Computed values

According to r2SCAN, Y2BeSi2 (C2/m) has a unit cell volume (Z = 4) of 380.6 Å³.

According to r2SCAN, trigonal YIn2GaN4 (P3m1) has a cell volume V of 121.5 Å³ and a number of formula units Z of 1.

According to HSE06, wolframite-type GaTaO4 has a unit cell volume (12 atoms) of 127.1 Å³.

According to r2SCAN, Ca3Au4In7 (C2/m) has a unit cell volume (Z = 2) of 662.2 Å³.

According to PBEsol, La3Pt2AuIn3 (P-62m) has a unit cell volume of 212.3 Å³, a number of atoms in the cell of 9 and a volume per atom of 23.59 Å³.

At the HSE06 level, cubic ZrNH (F-43m) shows a cell volume (12 atoms) of 124.0 Å³ and a volume per atom of 10.33 Å³.

According to r2SCAN, tetragonal ordered In0.5Al0.5Se (P4/mmm) has a unit cell volume of 91.76 Å³, a number of atoms in the cell of 4 and a volume per atom of 22.94 Å³.

At the r2SCAN+U level, triclinic Fe10O11 (P-1) shows a unit cell volume (42 atoms) of 438.5 Å³.

According to PBEsol, MgCd3O4 (P3m1) has a unit-cell volume (8 atoms) of 121.8 Å³.

According to PBE, Li2BaSrH6 (P4/mmm) has a volume of the unit cell (10 atoms) of 120.1 Å³ and a volume per atom of 12.01 Å³.

At the r2SCAN level, HfZr2Ni2Pd2As4 (Pm) shows a unit cell volume of 188.1 Å³ and a number of atoms in the cell of 11.

According to r2SCAN, CuSnSb (F-43m) has a unit cell volume (Z = 4) of 276.0 Å³.

At the r2SCAN level, cubic ScPdNiGa (F-43m) shows a volume of the unit cell of 236.7 Å³, a number of formula units Z of 4 and a volume per atom of 14.79 Å³.

At the r2SCAN level, ScSi (Pnma) shows a unit-cell volume (Z = 4) of 144.5 Å³ and a volume per atom of 18.06 Å³.

At the r2SCAN+rVV10 level, 2H-SnS2 (P-3m1) shows a volume of the unit cell (Z = 1) of 69.24 Å³.

At the HSE06+D3 level, monoclinic Ga16W2O24Se3S (Pm) shows a volume of the conventional unit cell of 533.1 Å³ and a number of formula units Z of 1.